Calculated properties

ZnIn2SnAs4 (I-42m) | DFT (PBEsol) | lowest Γ-point phonon frequency excluding acoustic modes (imaginary reported as negative): 53.15 cm-1 | average lattice thermal conductivity at 300 K: 14.99 W/(m·K) | phonon thermal conductivity perpendicular to the c-axis at 300 K: 14.71 W/(m·K) | lattice contribution to the c-axis thermal conductivity at 300 K: 15.55 W/(m·K) | direction-averaged lattice contribution to the thermal conductivity at 300 K with every element isotopically pure: 15.15 W/(m·K)
ordered Al0.8Ga0.2 (I4/m), using the Al4Si cell parameters | DFT-LDA | lowest Γ-point phonon frequency excluding acoustic modes (imaginary reported as negative): 146.3 cm-1
CoNi2Pd (P4/mmm) | DFT (PBEsol) | lowest Γ-point phonon frequency excluding acoustic modes (imaginary reported as negative): 126.0 cm-1
Ti2AgCuAl2 (P-6m2) | DFT (PBEsol) | lowest Γ-point phonon frequency excluding acoustic modes (imaginary reported as negative): 93.96 cm-1 | basal-plane ρe-ph at 300 K: 115.4 μΩ cm | 300 K lattice-scattering resistivity along c: 20.93 μΩ cm | e-ph coupling constant: 0.527 | electron mean free path at 300 K: 2.402 nm